Computed values

Compound; Symmetry; experiment; Theory; Remark; Result
epsilon-titanium monoxide; -; -; GFN1-xTB (tight binding); without LO-TO splitting; highest Γ-point phonon frequency 480 cm⁻¹
strontium gallium niobium oxide (Sr2GaNbO6); Fm-3m, no. 225; -; r²SCAN; -; "ΔE_hull 0.0 meV per atom; E_coh 5.96 eV per atom; D_calc 5.86 g/cc"
NaCu(SO4)F; C2/c, no. 15; -; r²SCAN; -; "stiffness coefficient c44 20.4 GPa; stiffness coefficient c55 20.2 GPa; stiffness coefficient c66 19.7 GPa; stiffness coefficient c15 3.7 GPa; stiffness coefficient c25 -8.7 GPa; stiffness coefficient c35 -17.6 GPa"
HfS3 on MoS2; -; -; r²SCAN+rVV10; -; "interlayer adhesion energy 17.93 meV Å⁻²; interlayer separation 3.351 Å; dipole-induced potential step at the interface -0.069 eV"
Na6(SO4)2ClF; Fm-3m; -; r²SCAN; -; net magnetization 0.0 μB per atom
MgCr2O4 (magnesium chromite); Cmcm, no. 63; MgCr2O4 (Fd-3m): formation enthalpy -1784.1 kJ/mol (298 K); HSE06+D3; -; ΔHf -2.5 eV per atom
copper titanium selenide (CuTi2Se4); Fd-3m, no. 227; -; r²SCAN; -; "average atomic basin volume of copper from Bader analysis 14.7 Å³; average atomic basin volume of titanium from Bader analysis 10.1 Å³; average atomic basin volume of selenium from Bader analysis 27.7 Å³"
Sc8Ge3BiTe4; R-3m, no. 166; -; r²SCAN; -; volume 24 Å^3/atom